Simulation summary

r2SCAN gives TlPr₂MnTe₅ in No. 1 (remark: 4f levels left out) a computed band gap of 0.00 eV. r2SCAN+rVV10 gives CsRhTe₂ in No. 166 a distance to the next valence band of 0.00 eV. r2SCAN+rVV10 gives PbSn₅Se₆ in No. 12 a volume of 27.1 Å³/atom. r2SCAN+rVV10 predicts that Sc₅Si₂Te in No. 63 has a computed band gap of 0.00 eV. r2SCAN with HSE06 band edges gives Biᵢ in triclinic bismuth orthoniobate (in the growth that favours it most) (remark: further charges may be stable) a formation energy with Fermi level at valence band top (charge +3) of -3.40 eV, a formation energy with Fermi level at valence band top (charge +2) of -0.23 eV and a formation energy with Fermi level at valence band top (charge +1) of 2.32 eV. LDA gives PbCd₅Te₅S in No. 146 (remark: doubtful: the gap is so narrow that the bands may be crossed or inverted) a computed band gap of 0.04 eV. HSE06 predicts that Al_Cd (site 2 of 2) in Ba₂Cd₂As₃ in No. 12 (1 in 12) has a substitution energy of 0.25 eV. r2SCAN + spin-orbit coupling predicts that tetragonal Zr₂Fe has a magnetic anisotropy constant of -1.08 MJ/m³, a magnetic anisotropy energy of -0.39 meV per magnetic atom and a spin magnetisation of 0.33 T. r2SCAN gives Mn2Ni3P in R-3m a reflectance (450 nm) of 52 %, a reflectance (550 nm) of 58 %, a reflectance (633 nm) of 55 % and a reflectance (650 nm) of 55 %. HSE06 predicts that K2NiF2Br2 in C2/m has a volume of 22.9 Å³/atom. PET-OMAD-S (machine-learned potential) gives Ca₂IrSi in No. 38 a volume of 23.2 Å³/atom. r2SCAN with HSE06 band edges predicts that Cl_O in AgPtO₂ in No. 10 (site 2n at 0.41 0.5 0.77) has a transition level above valence band (+1/0) of 1.61 eV and a transition level below conduction band (+1/0) of 0.04 eV. MS-PBEl gives Ba₂CaNbO₆ in No. 12 (-4.5% uniaxial strain along [100]) a density of states within about 0.2 eV of the Fermi level of 0.917 states/eV per atom. r2SCAN + spin-orbit coupling gives n-type conduction in BaSrMgBi₂ in No. 36 (remark: The undoped crystal's own electrons and holes change the coefficient by 10 μV/K or more up to 10¹⁹ per cm³ at 600 K and up to 10¹⁹ at 900 K, and the second set's often at heavier doping and lower temperature too. Those values hang on the gap, and on giving electrons and holes the same relaxation time. r2SCAN usually makes a gap too narrow. HSE06 gives these bands a gap of 0.32 eV) a highest power factor over relaxation time (300 K) of 3.4 ×10¹⁰ W/(m K² s), a highest power factor over relaxation time (600 K) of 10 ×10¹⁰ W/(m K² s) and a highest power factor over relaxation time (900 K) of 19 ×10¹⁰ W/(m K² s). PBEsol gives In₅AlN₃P₃ in No. 156 (remark: without LO-TO splitting) a highest zone-center phonon frequency of 676 cm-1. r2SCAN predicts that Ti2ON in P4/mmm has a volume of 9.6 Å³/atom. vdW-DF3-opt1 predicts that BePbS₂ in No. 26 has a lowest optical phonon at the zone centre (negative if imaginary) of 36.73 cm⁻¹. r2SCAN with HSE06 band edges gives Mg on Al's site in hexagonal BaAl2O4 in P63 (site 2b at 1/3 2/3 0.8) a unpaired electrons (charge +1) of 0.00, a unpaired electrons (charge 0) of 1 and a unpaired electrons (charge -1) of 0.00. r2SCAN predicts that Cu₂SiSe₃ in No. 44 has a sunlight absorbed by an opaque piece of 71 %, a daylight through a 10 nm film of 57 %, a width of hyperbolic range of 0.00 eV and a mean interband ε2 from 800 to 2500 nm of 4.1. r2SCAN gives Ti₆Mn₅Pt in No. 71 a magnetisation of 0.17 T and a spin polarisation at Fermi level of -74 %. r2SCAN predicts that Ca₂Rh₃AuSn₄ in No. 115 has a width of hyperbolic range of 0.00 eV and a mean interband ε2 from 800 to 2500 nm of 36. r2SCAN gives Zn₅S₄Te in No. 156 (-3% uniaxial strain along [1-100], other dimensions held) a lowest optical phonon at the zone centre (negative if imaginary) of 22.51 cm⁻¹. HSE06 predicts that HfO2 in Pca21 (-2.25% uniaxial strain along [001]) has a mean electron effective mass of 1.62 m_e. r2SCAN+U gives TlBe2PuF8 in P-1 an other spins edge below the valence band top of 2.03 eV and an other spins edge above the conduction band bottom of 1.47 eV. DD-RSH-CAM predicts that V_N in Ca₃AsN in No. 62 (remark: further charges may be stable) has a transition level above valence band (+2/+1) of 0.95 eV, a transition level below conduction band (+2/+1) of 0.97 eV, a transition level above valence band (+1/0) of 1.92 eV and a transition level below conduction band (+1/0) of 0.00 eV. r2SCAN predicts that Gd3InN in Pm-3m has a rms displacement along one axis at 0 K (Gd) of 0.035 Å, a rms displacement along one axis at 0 K (In) of 0.039 Å and a rms displacement along one axis at 0 K (N) of 0.060 Å. r2SCAN, from the optical spectrum predicts that Ac₂Te₃S₂ in No. 63 (wavelength: 633, thickness: 10) has a plasma energy of the free electrons of 5.93 eV. r2SCAN predicts that Ca₂Ag₅Zn₄ in No. 71 has an interband ε2 (0.5 eV) of 80, an interband ε2 (0.75 eV) of 50, an interband ε2 (1 eV) of 36, an interband ε2 (1.25 eV) of 28, an interband ε2 (1.5 eV) of 18 and an interband ε2 (2 eV) of 11. MACE-MPA-0+D3(BJ) (machine-learned potential) gives Cd₃O₂S in No. 9 (remark: without LO-TO splitting) a highest zone-center phonon frequency of 438 cm-1. r2SCAN, against HSE06's band edges predicts that Sn_S in CdZnS₂ in No. 115 has a defect's donor level, below the conduction-band bottom of 1.37 eV, a defect's acceptor level, above the valence-band top of 2.04 eV and a defect's deepest level, from the nearer band edge of 1.17 eV. r2SCAN predicts that NiAl₄ in No. 74 has a root-mean-square Fermi velocity of 5.67 10⁵ m/s, a plasma frequency along a of 4.73 eV, a plasma frequency along b of 3.41 eV and a plasma frequency along c of 2.87 eV. PET-OMat-S (machine-learned potential) gives ScGa₂AlN₄ in No. 156 (-3% biaxial strain in the (0001) plane) an energy relative to the unstrained cell of 25.37 meV/atom and a mean in-plane stress, positive in tension of -11.54 GPa.